When Hg1 Li2 S2 Se2 Si1 [Fmm2] is calculated with r²SCAN0, the volume per atom is 22.0 Å³ per atom.

When Au1 Sn1 Sr2 [Amm2] is calculated with r²SCAN+SOC, the volume per atom is 32.6 Å³ per atom.